Computed values

When Ga2AlN2As in P3m1 is calculated with PET-MAD-S 1.6 (machine-learned potential), the Hill-averaged shear modulus G<sub>H</sub> is 58.71 GPa, the Hill-averaged Young's modulus is 153.4 GPa, the C<sub>11</sub> is 197.4 GPa, the C<sub>12</sub> is 89.19 GPa, the C<sub>13</sub> is 93.52 GPa and the C<sub>33</sub> is 245.7 GPa.

When CsRbLi<sub>2</sub>Mo<sub>2</sub>O<sub>8</sub> in P3 is calculated with MACE-MPA-0 (machine-learned potential), the Hill-averaged shear modulus G<sub>H</sub> is 14.20 GPa, the Hill-averaged Young's modulus is 36.11 GPa, the maximum phonon frequency at Γ (simulation cell) is 889.7 cm^-1, the RbLiMoO<sub>4</sub>–CsLiMoO<sub>4</sub> mixing energy (P63 endmembers as reference) is 1.008 meV per atom, the Hill-averaged Poisson ratio is 0.271 and the longitudinal wave speed c<sub>L</sub> in a polycrystal is 3.696 km/s.

We ran PET-OMat-S (machine-learned potential) on Mn<sub>4</sub>TaNbO<sub>9</sub> in P3c1 and found that its Hill-averaged shear modulus G<sub>H</sub> is 54.09 GPa, its Hill-averaged Young's modulus is 143.6 GPa, its C<sub>11</sub> is 236.4 GPa, its C<sub>12</sub> is 121.0 GPa, its C<sub>13</sub> is 83.13 GPa and its C<sub>33</sub> is 210.3 GPa.

We ran PET-MAD-S 1.6 (machine-learned potential) on PbGe<sub>3</sub>O<sub>8</sub> in P2/m and found that its Hill-averaged shear modulus G<sub>H</sub> is 104.1 GPa, its Hill-averaged Young's modulus is 267.4 GPa, its Hill-averaged Poisson ratio is 0.285, its longitudinal wave speed c<sub>L</sub> in a polycrystal is 6.866 km/s, its shear sound speed (polycrystalline) is 3.767 km/s and its Θ<sub>D</sub> (elastic) is 572.1 K.